chalcopyrite AlCuS2 by PBEsol → unit cell volume 289.3 Å³, number of formula units Z 4, volume per atom 18.08 Å³
copper selenide (CuSe3) (#123) by PBE+D3(BJ) → volume of the conventional unit cell 83.61 Å³, number of formula units Z 1, volume per atom 20.90 Å³
CsNaMg2P2 (P4mm) by PBEsol → unit cell volume 157.9 Å³, number of formula units Z 1, volume per atom 26.31 Å³
intermetallic MgTiPd2 (#225) by r²SCAN → unit cell volume (16 atoms) 250.2 Å³, volume per atom 15.64 Å³
NiAsO3 (R3c) by PBEsol (remark: not the ground state) → cell volume (hexagonal axes, 30 atoms) 310.4 Å³, volume per atom 10.35 Å³
Hg2TeSe (P-4m2) by PET-OMAD-S (machine-learned potential) → unit cell volume (4 atoms) 126.9 Å³
yttrium scandium oxide (Y3Sc5O4) (#5) by HSE06 → conventional cell volume (Z = 2) 414.9 Å³, volume per atom 17.29 Å³
Cu2Se2SnTe2Zn (#5) by r²SCAN+rVV10 → unit cell volume 406.1 Å³, number of formula units Z 2
Cl4I2MnV (#12) by r²SCAN+rVV10 → unit cell volume 451.0 Å³, number of formula units Z 2
intermetallic CoRu5Sn6 (#12) by HISS → conventional cell volume 459.6 Å³, number of atoms in the cell 24
copper magnesium indium telluride (CuMgInTe3) (#8) by r²SCAN+rVV10 → unit cell volume 372.7 Å³, number of atoms in the cell 12
HfSSe (P3m1) by MACE-MPA-0+D3(BJ) (machine-learned potential) → unit cell volume 68.22 Å³, number of formula units Z 1, volume per atom 22.74 Å³